Na$_{14}$Cd$_3$Sb$_4$O$_{20}$ (P1) / a learned potential, on a structure that the potential relaxed and DFT didn't / volume after relaxation with a machine-learning interatomic potential instead of DFT: 12.15 Å3/atom / MLFF formation energy E$_{form}$ of the MLFF-optimised structure without DFT re-optimisation: -1.771 eV atom⁻¹ / MLIP energy above competing phases (MLIP-relaxed structure, no DFT relaxation): 29 meV per atom